{"compound": "PtAcH₂", "space_group": "R3̄m, #166", "method": "DFT-r2SCAN", "reflectivity at 450 nm [%]": 12, "reflectivity at 550 nm [%]": 26, "reflectivity at 633 nm [%]": 55, "reflectivity at 650 nm [%]": 55}
{"compound": "Sc₅AsSe₄", "space_group": "Immm, #71", "method": "DFT-r2SCAN", "reflectivity at 450 nm [%]": 21, "reflectivity at 550 nm [%]": 11, "reflectivity at 633 nm [%]": 28, "reflectivity at 650 nm [%]": 33}
{"compound": "PdNi₆Co", "space_group": "P4/mmm, #123", "method": "DFT-r2SCAN", "reflectivity at 450 nm [%]": 67, "reflectivity at 550 nm [%]": 70, "reflectivity at 633 nm [%]": 72, "reflectivity at 650 nm [%]": 73}
{"compound": "Ga₂Rh₄NiCo", "space_group": "P4/mmm, #123", "method": "DFT-r2SCAN", "reflectivity at 450 nm [%]": 59, "reflectivity at 550 nm [%]": 59, "reflectivity at 633 nm [%]": 58, "reflectivity at 650 nm [%]": 58}